First-principles data

Crystal  Symmetry  Case  Theory  Remark  Result
AgIn₅Se₈  No. 111  Sn_In defect, Wyckoff site 4m, x = 0, y = 0.5, z = 0.25  r²SCAN+rVV10 with HSE06 band edges  -  unpaired electrons (charge +1) 0.00; unpaired electrons (charge 0) 1
rhombohedral lithium metaniobate  No. 161  La_Li defect  r²SCAN with HSE06 band edges  further charges may be stable  unpaired electrons (charge +3) 1; unpaired electrons (charge +2) 0.00; unpaired electrons (charge +1) 1
IGZO (ZnInGaO₄)  No. 160  Taᵢ defect  r²SCAN with HSE06 band edges  further charges may be stable  unpaired electrons (charge +5) 0.00; unpaired electrons (charge +4) 1; unpaired electrons (charge +3) 0.00
tribarium diarsenate (Ba₃(AsO₄)₂)  No. 166  V_As defect  r²SCAN with HSE06 band edges  -  unpaired electrons (charge +2) 1; unpaired electrons (charge +1) 0.00; unpaired electrons (charge -1) 0.00; unpaired electrons (charge -3) 0.00
cubic double perovskite strontium aluminum niobate  -  F_O defect  r²SCAN with HSE06 band edges  further charges may be stable  unpaired electrons (charge +1) 0.00; unpaired electrons (charge 0) 1
ordered Sc₀.₂₅Ga₀.₇₅N  No. 8  Ga_N defect, crystallographic site 2a located at 0.31, 0, 0.3  r²SCAN with HSE06 band edges  further charges may be stable  unpaired electrons (charge -2) 0.00
Ga₄O₈Ti  No. 12  V_Ga defect, 4i position, fractional coordinates 0.46, 0, 0.29  r²SCAN with HSE06 band edges  -  unpaired electrons (charge -2) 1; unpaired electrons (charge -3) 0.00
Mg2Te2O7  Cm  interstitial H  r²SCAN with HSE06 band edges  -  unpaired electrons (charge +1) 0.00; unpaired electrons (charge 0) 1; unpaired electrons (charge -1) 0.00
orthorhombic lanthanum orthotantalate  -  V_La defect  r²SCAN with HSE06 band edges  further charges may be stable; The perfect crystal gains by a distortion that a defect or a carrier set off in the larger supercell, so it is probably unstable at 0 K, and these numbers are for the undistorted form  unpaired electrons (charge +3) 0.00; unpaired electrons (charge +2) 1; unpaired electrons (charge -2) 1; unpaired electrons (charge -3) 0.00
OII-hafnium(IV) oxide  -  Eu_Hf defect  r²SCAN with HSE06 band edges  -  unpaired electrons (charge 0) 5; unpaired electrons (charge -1) 6; unpaired electrons (charge -2) 7
chalcopyrite As₂BeSn  -  V_As defect  r²SCAN with HSE06 band edges  -  unpaired electrons (charge +1) 0.00; unpaired electrons (charge 0) 1; unpaired electrons (charge -1) 0.00
ordered Mg₀.₅Cd₀.₅Se  No. 156  Cdᵢ defect  r²SCAN+rVV10 with HSE06 band edges  further charges may be stable  unpaired electrons (charge +2) 0.00; unpaired electrons (charge +1) 1; unpaired electrons (charge 0) 0.00
ordered Ga₀.₂₅Al₀.₇₅As  No. 215  O_As defect  r²SCAN with HSE06 band edges  -  unpaired electrons (charge +1) 0.00; unpaired electrons (charge 0) 1; unpaired electrons (charge -1) 0.00
Se₅Si₂Sr₂  No. 14  Cl_Se defect, Wyckoff position 4e at (0.33, 0.51, 0.29)  r²SCAN+rVV10 with HSE06 band edges  -  unpaired electrons (charge +1) 0.00; unpaired electrons (charge 0) 1; unpaired electrons (charge -1) 0.00
w-BN  P63mc  C on N's site  r²SCAN with HSE06 band edges  -  unpaired electrons (charge 0) 1; unpaired electrons (charge -1) 0.00
Ag₂CdSe₄Si  No. 121  Fe_Cd defect  r²SCAN+rVV10 with HSE06 band edges  -  unpaired electrons (charge +1) 5; unpaired electrons (charge 0) 4